At the r2SCAN+rVV10+SOC level, a two-dimensional structure of NbZrHf2S8 (space group Pm, No. 6) (2 ML) shows a cleavage energy Ecl of 0.34 J/m2.
At the r2SCAN+rVV10 with HSE06 band edges level, a N substitutional on O in stibioclaudetite (SbAsO3) (Wyckoff position 4e at (0.35, 0.64, 0.45)) (remark: further charges may be stable) shows an E_ZPL (electron capture, initial charge 0) of 3.20 eV, a lattice relaxation energy for electron capture by the 0 charge state of 0.74 eV, an average phonon energy ⟨ħω⟩ for electron trapping at a defect of charge 0 of 50 meV, a lower bound on the electron–phonon coupling strength (Huang–Rhys S) for electron capture at defect charge 0 of 14.7, a classical barrier for nonradiative electron capture in the 0 charge state of 2.05 eV and a free-to-bound emission peak (radiative electron capture, initial q = 0) of 2.46 eV.